Compound & Space group & Theory & Result \\
\hline
Au6Si & P4/mmm & DFT (r2SCAN) & lowest optical-branch frequency at the BZ center (negative for an imaginary mode) 48.08 1/cm \\
Pd2SnBi & Pbcm & DFT (r2SCAN) & g(EF) 0.47 per eV per atom \\
Y11Al20WO48 & F222 & DFT (r2SCAN) & average volume per atom 10.7 Å³/atom \\
C30H16Cl2CuN4O4 & P-1 & r2SCAN+rVV10 & effective mass of electrons 6.10 mₑ \\